DFT results

PET-OMAD-S (machine-learned potential) run on In₃GaSb₄ in P4̄3m, No. 215 finished: unit-cell volume = 263.9 Å³, number of formula units Z = 1, volume per atom = 32.99 Å³